Simulation summary

crystal & symmetry & case & method & remark & E$_{f}$ [eV atom⁻¹] \\
\hline
BaCuZn$_{2}$ & R$\bar{3}$m, no. 166 & - & r²SCAN & - & -0.17 \\
HfTi$_{2}$Ga & P4/mmm, no. 123 & - & TM & - & -0.32 \\
LaTiSi$_{3}$ & P6$_{3}$/mmc, no. 194 & - & r²SCAN & - & -0.72 \\
Ga3AlAs3N & R3m & - & r²SCAN & - & -0.34 \\
Sc$_{5}$InN$_{6}$ & P2/m, no. 10 & - & HSE & - & -1.68 \\
silver pyrosilicate & P2$_{1}$, no. 4 & - & r²SCAN & - & -1.28 \\
Ba$_{2}$SrCaAg & P4/mmm, no. 123 & - & r²SCAN & - & -0.07 \\
LuY15O24 & C2 & - & r²SCAN & - & -3.87 \\
C$_{26}$H$_{20}$MnN$_{10}$O$_{4}$S$_{2}$ & P$\bar{1}$, no. 2 & - & r²SCAN+rVV10 & - & -0.11 \\
Li5AgSe4 & C2/m & - & SevenNet-l3i5 (machine-learned potential) & - & -0.83 \\
La$_{5}$As$_{4}$P & Immm, no. 71 & - & r²SCAN+rVV10 & - & -1.83 \\
TaMo$_{13}$As & P4/nmm, no. 129 & - & GGA-PBEsol & - & -0.04 \\
AuGaSSe & Cm & - & optB88-vdW & doubtful: it includes the strain energy of another functional's geometry & -0.24 \\
LaTiO$_{3}$Br & C2/m, no. 12 & - & r²SCAN & - & -3.29 \\
Rh$_{3}$Cu$_{5}$ & R$\bar{3}$m, no. 166 & - & r²SCAN & - & 0.05 \\
Sc$_{2}$Mg$_{3}$Ti$_{2}$B$_{12}$N & R3m, no. 160 & - & r²SCAN & - & -0.75 \\
Ca5PdZn4 & P4/mmm & - & r²SCAN & - & -0.31 \\
C$_{12}$H$_{12}$Br$_{4}$CuN$_{2}$ & P$\bar{1}$, no. 2 & - & r²SCAN+rVV10 & - & -0.08 \\
Cu$_{2}$SiSe$_{3}$ & Cmc2$_{1}$, no. 36 & - & GGA-PBEsol & - & -0.28 \\
Ba2Ag2Bi2Se5S & Pm & - & SCAN+rVV10 & doubtful: it includes the strain energy of another functional's geometry & -0.96 \\
Ca$_{3}$Pd$_{4}$Si$_{2}$ & C2/m, no. 12 & - & r²SCAN & - & -0.76 \\
WFeSi & Ama2 & - & r²SCAN & - & -0.27 \\
CdPbTe2 & R3m & - & r²SCAN & - & -0.41 \\
Cr2NbTe6 & P-31m & - & SCAN+rVV10 & not the ground state; doubtful: it includes the strain energy of another functional's geometry & -0.31 \\
dysprosium borate & Pnma, no. 62 & - & r²SCAN & - & -3.33 \\
Ca$_{5}$Sm$_{2}$Rh & P$\bar{6}$m2, no. 187 & NM calculation & r²SCAN & - & -0.15 \\
LiFeP & P4/nmm, no. 129 & - & rev-vdW-DF2 & - & -0.68 \\
Sc$_{2}$Si$_{3}$ & Fdd2, no. 43 & - & r²SCAN & - & -0.61 \\
CuAmW$_{2}$O$_{8}$ & P$\bar{1}$, no. 2 & - & r²SCAN & - & -2.34 \\
Y$_{4}$Co$_{2}$InGe$_{4}$ & C2/m, no. 12 & - & r²SCAN & - & -0.77 \\
CaMg$_{2}$Te$_{3}$ & P$\bar{3}$m1, no. 164 & - & MACE-MPA-0+D3(BJ) (machine-learned potential) & - & -1.11 \\
La$_{3}$PtSi$_{3}$ & Imm2, no. 44 & - & r²SCAN & - & -0.97 \\